Simulation summary

film of IrO₂(110) on Ag₂SiS₃(001) | r²SCAN+rVV10 (remark: this method failed a lab check: work of separation) | W_sep: 0.90 J m⁻²
F-43m ZnS(110) on Cmc21 Si2N2O(110) | r²SCAN+rVV10 | W_sep: 0.76 J m⁻² | shortest nearest-neighbor distance across the interface: 1.95 angstrom | interface dipole (ID): -0.78 eV